Computed values

MnCr3S5Br [No. 8] | r2SCAN meta-GGA | ρ_calc 3.97 g/cm3 | E_hull (compound itself excluded from the hull) 70 meV/atom | E_coh 4.01 eV atom⁻¹
K2Cd2SnP [No. 129] | r2SCAN meta-GGA | ρ_calc 4.35 g/cm3 | E_hull (compound itself excluded from the hull) 37 meV/atom | E_coh 2.08 eV atom⁻¹ | density of states at the Fermi level 0.15 per eV per atom
Ag3NbSbO2(PO4)3 [No. 9] | r2SCAN meta-GGA | ρ_calc 4.92 g/cm3 | E_hull (compound itself excluded from the hull) 46 meV/atom | E_coh 4.95 eV atom⁻¹
Ru3Ga2Al [No. 123] | r2SCAN meta-GGA | ρ_calc 9.70 g/cm3 | E_hull (compound itself excluded from the hull) 0 meV/atom | E_coh 5.15 eV atom⁻¹ | density of states at the Fermi level 0.83 per eV per atom